1. Rb2HOCl (P21/m): SevenNet-l3i5 (machine-learned potential) average volume per atom 26 Å³/atom
2. Ca2CuRhO6 (P21/c): r2SCAN Ca 3d partial density of states at the Fermi level per eV per Ca atom 0.019, Cu 3d partial density of states at the Fermi level per eV per Cu atom 0.23, Rh 4d partial density of states at the Fermi level per eV per Rh atom 0.63, O 2p partial density of states at the Fermi level per eV per O atom 0.15
3. (10-1) Li2TbYTe4 surface (P2/m): r²SCAN+rVV10 surface formation energy 0.6 J m⁻²
4. Ca3MgSc3Se8 (R-3m): r2SCAN EFG asymmetry (Sc) 0.01, magnitude of C_Q(Sc) 6.11 MHz, frequency of the uppermost Sc NQR line 1.31 MHz